## MgV<sub>2</sub>O<sub>2</sub>F<sub>6</sub> [P1]
r2SCAN+U results
conduction-band effective mass along a: 0.70 m_0
electron effective mass along the b axis: 5.2 m_0

## CsRbCuAs [Ama2]
r2SCAN+rVV10 results
average Bader volume of Cs: 36.9 Å3
average Bader volume of Rb: 29.4 Å3
average Bader volume of Cu: 23.8 Å3
average Bader volume of As: 38.4 Å3

## Pb3TiO5 [P21]
DD-r2SCANH with spin-orbit coupling results
lowest direct band-to-band transition energy minus band gap in DD-r2SCANH: 0.26 eV

## Fr<sub>2</sub>K<sub>4</sub>Zn<sub>2</sub>O<sub>5</sub> [C2/m]
r2SCAN results
3p orbital population per K atom (occupied states): 6.0
centre of gravity of the occupied K 3p states with respect to the top of the valence band: -13.06 eV
3d orbital population per Zn atom (occupied states): 9.9
centre of gravity of the occupied Zn 3d states with respect to the top of the valence band: -5.17 eV
2p orbital population per O atom (occupied states): 5.4
centre of gravity of the occupied O 2p states with respect to the top of the valence band: -1.22 eV

## Ca<sub>2</sub>Pd<sub>3</sub>InGa<sub>4</sub> [P-4m2]
r2SCAN results
bulk resistivity times mean free path along the axis where the product is largest: 29.3 ×10⁻¹⁶ Ω m²

## Ni<sub>2</sub>PtGa [P4/mmm]
r2SCAN results
D<sub>calc</sub>: 12.70 g/cc
decomposition energy ΔE<sub>d</sub> (compound minus competing phases): -16 meV/atom
cohesive energy of the solid: 4.85 eV/atom
DOS at E<sub>F</sub>: 0.46 per eV per atom

## HgTiO3 [R-3c]
r2SCAN results
magnitude of the O quadrupole coupling constant: 2.23 MHz
highest ν<sub>NQR</sub>(O): 0.607 MHz

## Na<sub>2</sub>MgNiF<sub>6</sub> [P2<sub>1</sub>/c]
r2SCAN+U results
Weiss constant θ: -0.75 K

## Ba<sub>3</sub>Bi<sub>2</sub>TeO<sub>9</sub> (0001) surface [P-3c1], terminated by half a layer of Te over 3 O, from the bulk band edges
r2SCAN results
surface ionization potential: 4.2 eV

## ZrPN3 [C2/c], electrons
r2SCAN+SOC results
Seebeck coefficient at 300 K and a carrier concentration of 1e+18 cm⁻³: -578 μV K⁻¹
Seebeck coefficient at 300 K and a carrier concentration of 1e+19 cm⁻³: -382 μV K⁻¹
Seebeck coefficient at 300 K and a carrier concentration of 1e+20 cm⁻³: -201 μV K⁻¹
Seebeck coefficient at 300 K and a carrier concentration of 1e+21 cm⁻³: -52 μV K⁻¹

## SrGa<sub>2</sub>O<sub>4</sub> [P2<sub>1</sub>/c], lithium dopant on a strontium site, atomic position 4e: 0.22, 0.61, 0.23
HSE06 results
zero-phonon transition energy for electron capture by the q = 0 defect: 3.48 eV
Franck–Condon relaxation energy on electron trapping by the 0 charge state: 1.66 eV
avg. phonon energy (e⁻ capture at q = 0): 55 meV
HR factor S, lower limit (e⁻ capture, charge state 0): 30.4
classical barrier for nonradiative electron capture in the 0 charge state: 0.50 eV
PL band maximum ħω_max for radiative capture of a CBM electron in charge state 0: 1.82 eV

## Pb<sub>2</sub>SnMgTe<sub>4</sub> [R-3m]
PBEsol results
conduction-band effective mass: 0.15 m_0

## CsRbPuCl4 [I4mm]
r2SCAN+rVV10 results
cell volume per atom: 36 Å3/atom

## ZrTi<sub>3</sub> (11-22) surface [P6<sub>3</sub>/mmc]
PBEsol results
work function φ: 3.4 eV

## Ba<sub>2</sub>CoSbO<sub>6</sub> [I4/mmm]
r2SCAN+U and HSE06 results
wavenumber ν̃ of the most intense IR line: 241 cm^-1
integrated IR intensity (strongest peak): 3136 km/mol
total infrared intensity: 10740 km/mol
highest polar LO phonon frequency: 723 cm^-1

## CdPt3O6 [Cmmm]
r2SCAN results
shear modulus μ: 77 GPa
elastic modulus: 207 GPa